Computed values

In4PBi3 (#215); PET-OMat-S (machine-learned potential); unit cell volume (8 atoms) 291.7 Å³; volume per atom 36.46 Å³
CdSnSeTe (#166); rev-vdW-DF2; unit cell volume (hexagonal axes) 683.7 Å³; number of atoms in the cell 24
InAlSe3 (#169); r2SCAN+rVV10; unit cell volume (30 atoms) 795.6 Å³
Pb4MnTe5 (#166); DFT-r2SCAN; unit cell volume (hexagonal axes) 1969 Å³; number of formula units Z 6; volume per atom 32.82 Å³
LaFe2BiO6 (R32); DFT-PBEsol; unit cell volume (hexagonal axes, 30 atoms) 335.9 Å³; volume per atom 11.20 Å³
YAg2Ga2 (#69); BEEF-vdW; unit cell volume (Z = 4) 408.2 Å³
Hg2SeTe (#166); DFT (LDA); unit cell volume (hexagonal axes) 284.4 Å³; number of formula units Z 3
OsPd11Au4Sn16 (#12); DFT-r2SCAN; unit cell volume 1322 Å³; number of formula units Z 2
FeAlGe (#129); PET-OMat-S (machine-learned potential); unit cell volume (Z = 2) 86.40 Å³
niobium arsenide (#109); HISS; unit cell volume 136.6 Å³; number of formula units Z 4; volume per atom 17.08 Å³
Li2AgIn (#216); vdW-DF-cx; unit cell volume (Z = 4) 278.0 Å³
CrNi2Ga2 (#164); DFT-r2SCAN; unit cell volume (5 atoms) 69.00 Å³
Cu4ZnHgSn2Se4Te4 (#38); DFT-PBEsol; unit cell volume (32 atoms) 833.5 Å³
Ba2Ir9Al9 (#129); r2SCAN+rVV10; unit cell volume (80 atoms) 1442 Å³
WVN2 (#123); DFT-PBE; unit cell volume (Z = 1) 38.66 Å³
GeSn6C (#6); MACE-MPA-0 (machine-learned potential); unit cell volume 230.3 Å³; number of atoms in the cell 8; volume per atom 28.79 Å³
SnPb3S3Se (Cm); DFT-PBEsol; unit cell volume (Z = 2) 412.5 Å³
Ga3PAs2 (#119); GFN1-xTB (tight binding); unit cell volume 281.7 Å³; number of atoms in the cell 12
TiRuO3 (#161); DFT-PBEsol; unit cell volume (hexagonal axes, Z = 6) 300.0 Å³
MgHfZn2 (#139); DFT-PBEsol; unit cell volume (16 atoms) 272.2 Å³
Hf6N5 (#12); DFT-r2SCAN; unit cell volume 277.4 Å³; number of formula units Z 2
Ti2PtNiSi2 (#31); MACE-MPA-0 (machine-learned potential); unit cell volume (Z = 2) 170.5 Å³
TiNbVBi (#139); DFT-PBEsol; unit cell volume 283.6 Å³; number of atoms in the cell 16
Cu12AlGe3 (#229); PET-OMAD-S (machine-learned potential); unit cell volume (Z = 2) 389.3 Å³
AlBNSb (Cm); optB88-vdW; unit cell volume (16 atoms) 258.2 Å³; volume per atom 16.14 Å³
InNbO3 (#221); DFT-r2SCAN; unit cell volume (Z = 1) 65.90 Å³
ordered TiGe0.5Si1.5 (#5); PET-OMat-S (machine-learned potential); unit cell volume (12 atoms) 175.8 Å³; volume per atom 14.65 Å³
vulcanite (copper(II) telluride) (#59); PBE+D3(BJ); unit cell volume 84.91 Å³; number of formula units Z 2
TiCo (#166); DFT-PBE; unit cell volume (hexagonal axes, Z = 3) 81.08 Å³
Mg3NbAu4 (#123); OFR2; unit cell volume 136.3 Å³; number of atoms in the cell 8
Pb4SSeTe2 (#156); DFT-r2SCAN; unit cell volume 312.2 Å³; number of atoms in the cell 8; volume per atom 39.02 Å³
GaAl5Sb2As4 (#115); r2SCAN+rVV10; unit cell volume 295.7 Å³; number of formula units Z 1; volume per atom 24.64 Å³